Calculated properties

| formula | space group | functional | result |
|---|---|---|---|
| CoCr3O7 | R-3 | PBE+U | volume of the unit cell (hexagonal axes) 753.1 Å³; number of atoms in the cell 66 |
| Hf2CS MAX phase | P63/mmc | DFT-PBE | unit-cell volume (8 atoms) 119.7 Å³ |
| PtNi₂ | #71 | DFT-PBE | volume of the unit cell (Z = 2) 75.75 Å³ |
| C₄H₇BrINS₂ | #9 | DFT-PBEsol | unit cell volume (64 atoms) 922.9 Å³ |
| Co2Be | I4/mmm | DFT (r2SCAN) | cell volume 56.34 Å³; number of formula units Z 2 |
| TaPd12Sn3 | Im-3m | DFT (r2SCAN) | unit cell volume (32 atoms) 506.2 Å³; volume per atom 15.82 Å³ |
| Li₄IrAuIn₂ | #187 | r2SCAN+SOC | unit-cell volume (Z = 1) 143.3 Å³ |
| Sn₆PbSi₃ | #160 | DFT-PBEsol | unit cell volume (hexagonal axes) 916.9 Å³; number of atoms in the cell 30 |